orthorhombic AlLa₂Rh (Amm2, no. 38); r²SCAN (remark: metallic, and in good metals electrons carry most of the heat); K/μ: 3.60; longitudinal sound velocity: 3.43 km/s; speed of sound (transverse waves): 1.55 km/s; mean sound velocity vm: 1.74 km/s; Debye temperature θD: 175 K; amorphous limit of the lattice thermal conductivity: 0.41 W/(m K)
cubic Cd₂Zn (Fm3̄m, no. 225); optB88-vdW; atomic volume: 22.5 A^3/atom
tetragonal FeHgPt₆ (P4/mmm, no. 123), constrained to the FePt₆Zn lattice; PBEsol (remark: doubtful); magnetocrystalline anisotropy energy (positive for an easy axis): -0.041 meV/atom; magnetocrystalline anisotropy constant K (K > 0 for an easy axis): -0.455 MJ/m³
orthorhombic BiCuF₂S (100) (Cmcm, no. 63), 5.8 Å slab; HSE06; computed lowest direct bandgap: 3.410 eV
orthorhombic FeSiV (Amm2, no. 38); r²SCAN; bulk modulus B0: 181 GPa
rhombohedral AlLiO₆Pb₂ (R3, no. 146); PBEsol; computed bandgap energy: 0.96 eV
triclinic Tl₂Co(H₂P₂O₇)₂·2H₂O (P1̄, no. 2); r2SCAN+U; atomic volume: 12.0 A^3/atom
orthorhombic AgIn₂Sr (Cmcm, no. 63); r²SCAN; Im ε_inter at ħω = 0.5 eV: 47; Im ε_inter at ħω = 0.75 eV: 46; Im ε_inter at ħω = 1 eV: 41; Im ε_inter at ħω = 1.25 eV: 29; Im ε_inter at ħω = 1.5 eV: 24; Im ε_inter at ħω = 2 eV: 21
monoclinic Ag₄Ge₂HgS₇ (Cc, no. 9); r²SCAN (remark: signs depend on the cell's orientation); piezoelectric constant d31: 8.3 pC/N; piezoelectric constant d32: -11.9 pC/N; piezoelectric constant d33: -3.2 pC/N; piezoelectric constant d35: 28.4 pC/N
rhombohedral calcium fluorosilicate (R3̄, no. 148), +2% strain along the [0001] axis, no transverse cell relaxation; HSE06; computed bandgap energy: 9.68 eV
tetragonal InZn₃Zr₁₂ (P4/mmm, no. 123); r²SCAN; formation enthalpy: -0.17 eV atom⁻¹
triclinic GeLaMnO₅ (P1̄, no. 2); r2SCAN+U; electron DOS mass mde: 4.9 m_e; effective conduction band density of states (300 K): 2.7e+20 per cm³; separation between the lowest conduction band and the next one of the same spin: 1.05 eV; hole effective mass mp*: 3.9 m_e; hole density-of-states effective mass: 6.1 m_e; effective density of states for holes at T = 300 K: 3.8e+20 per cm³
Al(NO3)(SeO4)·7H2O (P-1); r2SCAN+rVV10; number of 2p electrons per nitrogen atom in filled states: 1.8; DOS-weighted average of E − E_VBM over occupied N 2p states: -7.39 eV; number of 1s electrons per hydrogen atom in filled states: 0.4; DOS-weighted average of E − E_VBM over occupied H 1s states: -7.28 eV; number of 3p electrons per aluminum atom in filled states: 0.7; DOS-weighted average of E − E_VBM over occupied Al 3p states: -5.39 eV
film of trigonal Ta₂C(011̄1) on trigonal Si₃N₄(101̄0); r2SCAN+rVV10 (remark: this method failed a lab check: work of separation); work of separation per unit area: 3.11 J/m2
monoclinic Au₂MgSn (Pm, no. 6); r²SCAN; optical reflectivity R at 450 nm: 73 %; optical reflectivity R at 550 nm: 75 %; optical reflectivity R at 633 nm: 77 %; optical reflectivity R at 650 nm: 77 %
CuHg2GaSe3S (Cc); PBEsol; energy difference ΔE with respect to the Cm arrangement having 67% dissimilar-atom pairs: -1.026 meV/atom
tetragonal ordered Sn₀.₈Ge₀.₂Se (I4, no. 79); r2SCAN + spin-orbit coupling (remark: The undoped crystal's own electrons and holes change the coefficient by 10 μV/K or more up to 10¹⁹ per cm³ at 600 K and up to 10²⁰ at 900 K, and the second set's often at heavier doping and lower temperature too. Those values hang on the gap, and on giving electrons and holes the same relaxation time. r2SCAN usually makes a gap too narrow. HSE06 gives these bands a gap of 0.34 eV); relaxation-time-normalized electrical conductivity of the undoped crystal at 300 K: 0.029 ×10¹⁸ per Ω m s; relaxation-time-normalized electrical conductivity of the undoped crystal at 600 K: 1.0 ×10¹⁸ per Ω m s; relaxation-time-normalized electrical conductivity of the undoped crystal at 900 K: 4.3 ×10¹⁸ per Ω m s
tetragonal ordered W₀.₅Mo₁.₅N (P4̄m2, no. 115), neutral W-site vacancy (VW), simulation box of 24 atoms; HSE12s; mean density of states in a window of roughly ±0.4 eV centred on EF: 0.444 states/eV per atom
rhombohedral O₁₂TeY₆ (112̄0) (R3̄, no. 148), terminated by Y over O, from the bulk band edges; HSE06; surface ionization energy: 5.27 eV
monoclinic Ca₂CuO₆Ru (P2₁/c, no. 14); r²SCAN; net magnetic moment μ: 0.10 μB/atom
monoclinic NiSn (312̄) (C2/m, no. 12), treated as non-magnetic; r²SCAN; work function φ: 4.61 eV
orthorhombic AuLa₂Zn₅ (Cmcm, no. 63); r²SCAN; width of the hyperbolic frequency range: 0.00 eV; average interband dielectric loss factor ε″ over the 800–2500 nm band: 52
tetragonal Ge₂PtRhSr (I4̄m2, no. 119); r²SCAN; number of 4p electrons per germanium atom in filled states: 3.0; EF-referenced center of mass of the occupied Ge 4p partial DOS: -3.79 eV
K3In(AsO4)2 (C2/m); r²SCAN; electron effective mass along b: 0.38 m_e; electron mass parallel to the a-axis: 0.47 m_e; electron mass parallel to the c-axis: 0.67 m_e
orthorhombic NiSr₄Zn₃ (Pmm2, no. 25); r²SCAN; Im ε_inter at ħω = 3 eV: 4.3; Im ε_inter at ħω = 5 eV: 2.7
triclinic MgMn₄O₂₂Si₈ (P1, no. 1); HSE06; computed bandgap energy: 1.96 eV
monoclinic Fe₄Ni₅Pd₂ (C2/m, no. 12); r²SCAN; closest Fe–Ni contact distance: 2.36 Å; closest Fe–Pd contact distance: 2.53 Å
Ba5Si2N6 (P212121), Co on Si's site, site 4a at 0.19 0.63 0.81; r2SCAN with HSE06 band edges (remark: further charges may be stable); PL band width W(300 K) for electron capture by the +1 state: 0.44 eV
tetragonal strontium trisulfide (P4̄2₁m, no. 113), Sr-site vacancy (VSr), in the growth limit that most favours this defect; r2SCAN with HSE06 band edges (remark: further charges may be stable); formation energy with the Fermi level at midgap: 0.43 eV
Mg2SrS3 (P-3m1); PBEsol (remark: without LO-TO splitting); highest Γ-point phonon frequency: 352 cm^-1
monoclinic MgSe₃Zr (P2₁/m, no. 11); r2SCAN+rVV10; heat capacity per unit mass at constant volume and 298 K: 0.335 J/g·K
monoclinic Ba₂In₃Ni₂ (C2/m, no. 12); r²SCAN; electronic density of states at the Fermi level N(EF): 0.60 per eV per atom